{"formula": "Sr₂Cu₄GeAs₃", "sg": "P-4m2", "xc": "r2SCAN", "formation energy [eV/atom]": -0.57}
{"formula": "Fe₆In₂SnSb", "sg": "P-6m2", "xc": "SevenNet-0 (machine-learned potential)", "formation energy [eV/atom]": 0.11}